Simulation summary

- Br2F2U (C2/m, no. 12): r²SCAN+rVV10 V/N 26 Å³ per atom
- Cr3GaSe8Ti (R3m, no. 160): r²SCAN and PBEsol+U (remark: signs depend on the cell's orientation) piezoelectric constant d15 -5.4 pC/N, piezoelectric constant d22 0.3 pC/N, piezoelectric constant d31 -0.1 pC/N, piezoelectric constant d33 0.0 pC/N
- CaNa2O12P4 (P4/nbm, no. 125): r2SCAN meta-GGA static dielectric constant 7
- MgHgS2 (P-4m2), temperature: 300: Boltzmann equation in PET-MAD, on a structure that the potential relaxed and DFT didn't Tr(κ_L)/3 at room temperature (BTE, ML interatomic potential) 2.53 W/(m·K), phonon thermal conductivity in the direction of highest conductivity at room temperature from Boltzmann transport calculations with an ML potential 3.09 W/(m·K), smallest principal value of the MLIP-based BTE lattice thermal conductivity tensor at room temperature 1.41 W/(m·K), ratio of maximum to minimum directional lattice thermal conductivity at room temperature from the Boltzmann transport equation with a machine learning interatomic potential 2.19, isotopically pure mean κ_L at room temperature (MLIP, BTE) 2.57 W/(m·K), average phonon linewidth-to-frequency ratio at room temperature from the Boltzmann transport equation with a machine-learned interatomic potential 4.10 %
- Hf2FeGe2 (C2/m): r2SCAN meta-GGA 11 component of the elastic stiffness tensor in Voigt notation 244 GPa, 12 component of the elastic stiffness tensor in Voigt notation 130 GPa, 13 component of the elastic stiffness tensor in Voigt notation 54.2 GPa, 22 component of the elastic stiffness tensor in Voigt notation 225 GPa, 23 component of the elastic stiffness tensor in Voigt notation 100 GPa, 33 component of the elastic stiffness tensor in Voigt notation 279 GPa
- GeMgO4Zn (Imma, no. 74): r2SCAN meta-GGA electron effective mass 0.31 m_e
- C10H12MnN2O8S2 (P21/c, no. 14): r²SCAN+rVV10 dE_g/dP -72.3 meV/GPa, computed ∂E_g/∂(ln V) 1.46 eV, computed volume deformation potential of the minimum direct band gap 2.28 eV, logarithmic volume derivative of the magnetic moment -0.01, bulk modulus of elasticity 20.1 GPa
- S5TaTi2 (C2/m, no. 12): r²SCAN+rVV10 theoretical density 5.03 g/cm³, energy above the lowest-energy combination of other phases 10 meV/atom, atomisation energy per atom 5.70 eV/atom, D(E_F) 0.43 per eV per atom
- NiRu2W (P4/mmm, no. 123), neutral v_Ni, 32-atom cell: r2SCAN meta-GGA density of electronic states g(E) within roughly 0.4 eV on either side of the Fermi level 0.714 states/eV per atom
- Ba2H2Se (I4/mmm, no. 139), +0.5% biaxial strain in the (100) plane: WC computed lowest direct bandgap 1.964 eV
- Rb3S6Sr2U (C2/m, no. 12): r²SCAN+rVV10 effective mass m_n* for electrons 14° away from [10−1] 6.1 m_e, m_e* along b 6.8 m_e, effective mass m_n* for electrons 10° away from [101] 7.3 m_e
- KNpO5Zn (C2/c, no. 15): r2SCAN meta-GGA CB1–CB2 separation 0.00 eV, m_h* 2.1 m_e, m*_DOS,h 2.3 m_e, N_v at room temperature 9e+19 per cm³, energy separation ΔE to the next valence band 0.14 eV
- Ir3Ru (Pm-3m, no. 221): r2SCAN meta-GGA first-neighbor distance r(Ru–Ir) 2.71 Å
- Pt3Sn (111) contact to ML PdS2: r²SCAN+rVV10 unrelaxed work of separation W_sep 1.029 J m-2, interfacial separation d_int 2.459 Å, contact work function 5.120 eV, ΔE_vac on adding the sheet -0.412 eV
- chalcopyrite Ga0.5Al0.5As (I-42d, no. 122): r2SCAN meta-GGA mean on-site interatomic force constant (IFC) for Ga 150 N/m, mean on-site interatomic force constant (IFC) for Al 162 N/m, mean on-site interatomic force constant (IFC) for As 179 N/m
- AgF2 (Immm, no. 71): r²SCAN+D3(BJ) theoretical density 5.876 g/cm³, unit cell dimension a 3.412 Å, average nearest-neighbor distance around Ag (CN = 4) 2.119 Å; vs measured: AgF2 (Pbca): density = 5.942 g/cm³ (293 K)
- Zr2Cr4Fe3C3 (C2/c): r2SCAN meta-GGA DOS at the Fermi level 0.51 per eV per atom
- CaHgNa2Sb2 (Pmc21, no. 26): r²SCAN+rVV10 44 component of the elastic stiffness tensor in Voigt notation 19.1 GPa, 55 component of the elastic stiffness tensor in Voigt notation 20.4 GPa, 66 component of the elastic stiffness tensor in Voigt notation 12.1 GPa
- I3O9Y (P21/c, no. 14): r2SCAN meta-GGA V/N 15 Å³ per atom
- CrCo2Os (Cmcm): r2SCAN meta-GGA plasma energy ħω_p 3.58 eV, √⟨v_F²⟩ 3.26 ×10⁵ m/s, ρ_0 × λ 13.9 ×10⁻¹⁶ Ω m², lowest Drude plasma frequency 2.78 eV, maximum plasma frequency 4.10 eV, ρλ along the most favorable axis 10.4 ×10⁻¹⁶ Ω m²
- Fe3Al (I4/mmm): r2SCAN meta-GGA maximum atomic magnetic moment μ_max 2.65 Bohr magnetons, net magnetization 1.77 T, magnitude of the spin polarisation of the Fermi-level density of states 21 %, E(lowest non-FM order) − E(FM) 137 meV per magnetic atom; vs measured: Fe3Al (Fm-3m): saturation magnetisation = 1.1 T (293 K); Fe3Al (phase not stated): ordered moment = 1.46 μB (for Fe, Fe_A site, simple-cubic sublattice, neutron diffraction)
- CeLaMn2O2Sb2 (P4mm, no. 99): r2SCAN meta-GGA principal component of the electric field gradient at the lanthanum site 10.8 ×10²¹ V/m², EFG asymmetry (La) 0.12, absolute value of eQV_zz/h at the lanthanum nucleus 54.0 MHz, max. NQR freq. (La) 11.6 MHz, principal component of the electric field gradient at the manganese site 1.12 ×10²¹ V/m², EFG asymmetry (Mn) 0.12
- Ca3Al4Si2 (C2/m): r2SCAN meta-GGA 46 component of the elastic stiffness tensor in Voigt notation -8.1 GPa
- GaSb/In0.1875Al0.8125As0.4375Sb0.5625 on GaSb(001): HSE06+SOC conduction band offset E_c(In0.1875Al0.8125As0.4375Sb0.5625) − E_c(GaSb) 0.277 eV, valence band offset E_v(GaSb) − E_v(In0.1875Al0.8125As0.4375Sb0.5625) 0.534 eV, computed energy gap of GaSb 0.589 eV, computed energy gap of In0.1875Al0.8125As0.4375Sb0.5625 1.401 eV
- amorphous Al2O3-ZrO2-Nb2O5 (46.2 mol% Al2O3 and 5.3 mol% Nb2O5, balance ZrO2): r²SCAN+rVV10 (remark: a learned potential made the glass) harmonic specific heat at 100 K 0.191 J/(g K), harmonic specific heat at 150 K 0.321 J/(g K), harmonic specific heat at 200 K 0.433 J/(g K), harmonic specific heat at 250 K 0.521 J/(g K), harmonic specific heat at room temperature 0.588 J/(g K), harmonic specific heat at 400 K 0.678 J/(g K)
- BaGeSi (P213, no. 198): HSE06 hybrid DFT computed band gap E_g 0.4 eV
- γ-Ca2O4Si (010), against: SiC: r2SCAN meta-GGA (remark: about 0.4 eV more on a face of like energy) surface ionization potential (semilocal DFT) 5.19 eV, CBM depth below vacuum (semi-local functional) 0.39 eV
- Fm-3m NiSi2(111) on R3m InGaZnO4(11-20): r²SCAN+rVV10 d_min (film–substrate) 1.68 Å, potential step due to the interface dipole 0.569 eV
- In2MoO6 (P42/mnm, no. 136): HSE06 hybrid DFT computed band gap E_g 2.3 eV
- BeF4LiNa (Pnma, no. 62): r2SCAN meta-GGA V/N 11 Å³ per atom
- In5N2P2Sb (C2, no. 5): MACE-MPA-0 (machine-learned potential) E_form 0.0 eV/atom
- SiSnTe3 (P-31m, no. 162): rVV10 density of electronic states g(E) within roughly 0.4 eV on either side of the Fermi level 0.393 states/eV per atom